Calculated properties

According to r2SCAN+SOC, holes in Th3N4 [R-3m] has a thermoelectric power (TEP) at 900 K with doping of 1e+18 per cubic centimetre of 724 uV/K, a thermoelectric power (TEP) at 900 K with doping of 1e+19 per cubic centimetre of 526 uV/K, a thermoelectric power (TEP) at 900 K with doping of 1e+20 per cubic centimetre of 328 uV/K and a thermoelectric power (TEP) at 900 K with doping of 1e+21 per cubic centimetre of 133 uV/K.

According to r2SCAN+SOC, n-type conduction in InGa2AlO6 [C2/c] has a thermoelectric power (TEP) at 900 K with doping of 1e+18 per cubic centimetre of -479 uV/K, a thermoelectric power (TEP) at 900 K with doping of 1e+19 per cubic centimetre of -284 uV/K and a thermoelectric power (TEP) at 900 K with doping of 1e+20 per cubic centimetre of -115 uV/K.

According to r2SCAN+SOC, holes in half-Heusler HfPdSn (remark: The undoped crystal's own electrons and holes change the coefficient by 10 μV/K or more up to 10¹⁹ per cm³ at 600 K and up to 10²⁰ at 900 K, and the second set's often at heavier doping and lower temperature too. Those values, of which some even have their sign reversed, hang on the gap, and on giving electrons and holes the same relaxation time. HSE06 gives these bands a gap of 0.57 eV) has a thermoelectric power (TEP) at 900 K with doping of 1e+18 per cubic centimetre of -19 uV/K, a thermoelectric power (TEP) at 900 K with doping of 1e+19 per cubic centimetre of 98 uV/K, a thermoelectric power (TEP) at 900 K with doping of 1e+20 per cubic centimetre of 296 uV/K and a thermoelectric power (TEP) at 900 K with doping of 1e+21 per cubic centimetre of 135 uV/K.

According to r2SCAN+SOC, holes in MgPt(BO3)2 [R-3] has a thermoelectric power (TEP) at 900 K with doping of 1e+18 per cubic centimetre of 844 uV/K, a thermoelectric power (TEP) at 900 K with doping of 1e+19 per cubic centimetre of 645 uV/K, a thermoelectric power (TEP) at 900 K with doping of 1e+20 per cubic centimetre of 447 uV/K and a thermoelectric power (TEP) at 900 K with doping of 1e+21 per cubic centimetre of 247 uV/K.